Simulation summary

We ran DFT-r2SCAN on orthorhombic MnSeO4 in Cmcm and found that its cell volume V (24 atoms) is 315.3 Å³.